DFT results

Formula, Space group, Case, Theory, Result
Au6ZnSn2, Cmmm, -, DFT-r2SCAN, permittivity at 633 nm (ε1) -21; permittivity at 633 nm (ε2) 18
RbAgHfTe3, P2_1/m, -, r2SCAN+rVV10, energy above hull 0.0 meV/atom; cohesive energy 3.94 eV/atom; density 6.57 g/cm³; formation energy with spin-orbit coupling -0.904 eV/atom
Li2PbGeSe2S2, C2, -, r2SCAN shifted to the HSE06 gap, calculated onset above band gap 0.27 eV; onset of direct absorption at 10 per μm 3.03 eV; direct absorption at 589 nm 0.00 per μm; efficiency of an ideal solar cell 0.5 μm thick by direct absorption 6.5 %
Bi3InS6, Cmc2_1, "(130) facet, outermost layer S, subsurface BiS", r2SCAN+rVV10, outer atoms move out from slab middle (S) 0.14 Å
Na2Sn2Se3, C2/c, (010) facet, r2SCAN+rVV10, surface energy 0.33 J/m2
Sr3LaAl8, Cmcm, -, DFT-r2SCAN, shear modulus 37 GPa; Young's modulus 89 GPa
YPd6Zn5, Cmmm, -, DFT-r2SCAN, field gradient Vzz (Y) -2.09 ×10²¹ V/m²; field gradient's asymmetry (Y) 0.64
CsBiCr2O8, C2/m, -, DFT-r2SCAN, volume 19.2 Å³/atom